Calculated properties

Formula & Space group & System & Functional & Remark & Formation energy with Fermi level in mid gap [eV] \\
\hline
Zr₃Y₄O₁₂ & P1̄ & native yttrium interstitial (Yᵢ), at the allowed chemical potentials that minimize its formation energy & r2SCAN with HSE06 band edges & further charges may be stable & 0.79 \\